BiSbTe3 (space group R3m), temperature: 300 K by r2SCAN+rVV10 → force from third-order IFCs as % of that from second-order IFCs at classical thermal displacements 21, % of heat-carrying phonon scattering from 4ph processes 8, Wigner coherence term as a percentage of total κL 8
GaSi3C3N (space group Pm), temperature: 300 K by r2SCAN meta-GGA → force from third-order IFCs as % of that from second-order IFCs at classical thermal displacements 11, % of heat-carrying phonon scattering from 4ph processes 2, Wigner coherence term as a percentage of total κL 0.00
NbRh3 (space group Pm-3m), temperature: 300 K by r2SCAN meta-GGA → force from third-order IFCs as % of that from second-order IFCs at classical thermal displacements 14, % of heat-carrying phonon scattering from 4ph processes 28, Wigner coherence term as a percentage of total κL 0.00
Zr2Pd2InBi (space group I-42d), temperature: 600 K by r2SCAN meta-GGA → force from third-order IFCs as % of that from second-order IFCs at classical thermal displacements 21, % of heat-carrying phonon scattering from 4ph processes 6, Wigner coherence term as a percentage of total κL 5
BiInSe3 (space group R3m), temperature: 300 K by r2SCAN+rVV10 → force from third-order IFCs as % of that from second-order IFCs at classical thermal displacements 19, % of heat-carrying phonon scattering from 4ph processes 11, Wigner coherence term as a percentage of total κL 13
Cu3TaTeS3 (space group R3m), temperature: 300 K by r2SCAN meta-GGA → force from third-order IFCs as % of that from second-order IFCs at classical thermal displacements 19, % of heat-carrying phonon scattering from 4ph processes 10, Wigner coherence term as a percentage of total κL 1
FeGe2 (iron digermanide) (space group I4/mcm), temperature: 300 K by r2SCAN meta-GGA → force from third-order IFCs as % of that from second-order IFCs at classical thermal displacements 18, % of heat-carrying phonon scattering from 4ph processes 8, Wigner coherence term as a percentage of total κL 2
ordered GeSe0.875S0.125 (space group P-1), temperature: 600 K by r2SCAN+rVV10 → force from third-order IFCs as % of that from second-order IFCs at classical thermal displacements 27, % of heat-carrying phonon scattering from 4ph processes 17